crystal  space group  method  volume of the unit cell [Å³]  number of atoms in the cell
TaAl5La4Sr4Si2O24  No. 111  r2SCAN  435.6  40